{"compound": "RhTi6N4", "space_group": "Cmcm", "method": "r2SCAN", "avg. Bader charge (Rh) [e]": -2.06, "avg. Bader charge (Ti) [e]": 1.58, "avg. Bader charge (N) [e]": -1.85}
{"compound": "tetragonal Cl1 Cu1 La1 Nb2 O7", "space_group": "#123", "method": "r2SCAN+U", "avg. Bader charge (La) [e]": 2.20, "avg. Bader charge (Cu) [e]": 1.24, "avg. Bader charge (Nb) [e]": 2.88, "avg. Bader charge (O) [e]": -1.22, "avg. Bader charge (Cl) [e]": -0.63}
{"compound": "monoclinic calcium silver nitride (Ca₅Ag₂N₂)", "space_group": "#12", "method": "r2SCAN+rVV10", "avg. Bader charge (Ca) [e]": 1.33, "avg. Bader charge (Ag) [e]": -1.31, "avg. Bader charge (N) [e]": -2.02}
{"compound": "Sc3AuSi3", "space_group": "Pnma", "method": "r2SCAN", "avg. Bader charge (Sc) [e]": 1.50, "avg. Bader charge (Au) [e]": -1.49, "avg. Bader charge (Si) [e]": -1.00}